Calculated properties

Calculations on LaPdPtZn2 (space group Imm2, No. 44) with r2SCAN yield a reflectance trough wavelength of 470 nm and a reflectance at the local minimum of the reflection spectrum of 44 %.
Calculations on Y3RhPt2Al2Sn (space group Amm2) with r2SCAN yield a reflectance trough wavelength of 480 nm and a reflectance at the local minimum of the reflection spectrum of 45 %.
With r2SCAN, we obtain for CSbY3 (space group Cmmm, No. 65) a reflectance trough wavelength of 480 nm and a reflectance at the local minimum of the reflection spectrum of 35 %.
Calculations on Mg8Pt2Zn (space group Immm, No. 71) with r2SCAN yield a reflectance trough wavelength of 580 nm and a reflectance at the local minimum of the reflection spectrum of 65 %.
With r2SCAN, we obtain for Ag2AlZn2 (space group C2/c, No. 15) a reflectance trough wavelength of 740 nm and a reflectance at the local minimum of the reflection spectrum of 56 %.
Calculations on AgAl4Ge3La2 (space group P-4m2, No. 115) with r2SCAN yield a reflectance trough wavelength of 440 nm and a reflectance at the local minimum of the reflection spectrum of 54 %.
With r2SCAN, we obtain for AgPdSc2 (space group P4/mmm, No. 123) a reflectance trough wavelength of 470 nm and a reflectance at the local minimum of the reflection spectrum of 24 %.
Calculations on LaNiZn2 (space group R3m) with r2SCAN yield a reflectance trough wavelength of 550 nm and a reflectance at the local minimum of the reflection spectrum of 51 %.
Calculations on GeSnTm (space group Cmcm, No. 63) with r2SCAN yield a reflectance trough wavelength of 530 nm and a reflectance at the local minimum of the reflection spectrum of 49 %.
Calculations on Sc2TiPt3 (space group Immm) with r2SCAN yield a reflectance trough wavelength of 400 nm and a reflectance at the local minimum of the reflection spectrum of 40 %.
With r2SCAN+U, we obtain for CaNi7O12 (space group Im-3) a reflectance trough wavelength of 560 nm and a reflectance at the local minimum of the reflection spectrum of 26 %.
Calculations on Ca2Ge4La (space group Immm, No. 71) with r2SCAN yield a reflectance trough wavelength of 630 nm and a reflectance at the local minimum of the reflection spectrum of 31 %.
With r2SCAN, we obtain for cubic Laves phase HfNi2 a reflectance trough wavelength of 430 nm and a reflectance at the local minimum of the reflection spectrum of 51 %.
Calculations on CuLu3Ru2 (space group P4/mmm, No. 123) with r2SCAN yield a reflectance trough wavelength of 600 nm and a reflectance at the local minimum of the reflection spectrum of 46 %.
Calculations on AsNiTe4 (space group P2/m, No. 10) with r2SCAN+rVV10 yield a reflectance trough wavelength of 600 nm and a reflectance at the local minimum of the reflection spectrum of 49 %.
With r2SCAN+rVV10, we obtain for La3SSe2 (space group Immm, No. 71) a reflectance trough wavelength of 550 nm and a reflectance at the local minimum of the reflection spectrum of 19 %.
Calculations on Ga3InSr2Zn4 (space group P-4m2, No. 115) with r2SCAN yield a reflectance trough wavelength of 620 nm and a reflectance at the local minimum of the reflection spectrum of 49 %.
Calculations on IrMgRhV (space group P4mm, No. 99) with r2SCAN yield a reflectance trough wavelength of 450 nm and a reflectance at the local minimum of the reflection spectrum of 54 %.
With r2SCAN, we obtain for Y2PdAl8 (space group P4/mmm) a reflectance trough wavelength of 690 nm and a reflectance at the local minimum of the reflection spectrum of 53 %.
Calculations on Mg2Rh12P7 (space group P-6) with r2SCAN yield a reflectance trough wavelength of 540 nm and a reflectance at the local minimum of the reflection spectrum of 48 %.
With r2SCAN, we obtain for CaGa5Ir (space group P4/mmm, No. 123) a reflectance trough wavelength of 480 nm and a reflectance at the local minimum of the reflection spectrum of 53 %.
Calculations on AlInMg2 (space group R-3m, No. 166) with r2SCAN yield a reflectance trough wavelength of 690 nm and a reflectance at the local minimum of the reflection spectrum of 71 %.
Calculations on Cu5MgZn2 (space group P4/mmm, No. 123) with r2SCAN yield a reflectance trough wavelength of 470 nm and a reflectance at the local minimum of the reflection spectrum of 37 %.
With r2SCAN, we obtain for Cu3Sb4Sr2Zn (space group P-4m2, No. 115) a reflectance trough wavelength of 680 nm and a reflectance at the local minimum of the reflection spectrum of 38 %.
Calculations on In7Pt2Sr (space group I4/mmm, No. 139) with r2SCAN yield a reflectance trough wavelength of 670 nm and a reflectance at the local minimum of the reflection spectrum of 64 %.
Calculations on HfKRhS3 (space group P21/m, No. 11) with r2SCAN yield a reflectance trough wavelength of 680 nm and a reflectance at the local minimum of the reflection spectrum of 18 %.
Calculations on Hf3NTa3 (space group Fd-3m, No. 227) with r2SCAN yield a reflectance trough wavelength of 540 nm and a reflectance at the local minimum of the reflection spectrum of 49 %.
Calculations on B2 CuSc (space group Pm-3m, No. 221) with r2SCAN yield a reflectance trough wavelength of 470 nm and a reflectance at the local minimum of the reflection spectrum of 27 %.
With r2SCAN, we obtain for CoCrFe4 (space group P4/mmm, No. 123) a reflectance trough wavelength of 520 nm and a reflectance at the local minimum of the reflection spectrum of 53 %.
Calculations on Cs2I6Pd (space group Fm-3m, No. 225) with r2SCAN+rVV10 yield a reflectance trough wavelength of 590 nm and a reflectance at the local minimum of the reflection spectrum of 6 %.
Calculations on AgHf3N (space group Cmcm, No. 63) with r2SCAN yield a reflectance trough wavelength of 690 nm and a reflectance at the local minimum of the reflection spectrum of 50 %.
With r2SCAN, we obtain for Ag2S3Sb (space group Immm, No. 71) a reflectance trough wavelength of 740 nm and a reflectance at the local minimum of the reflection spectrum of 32 %.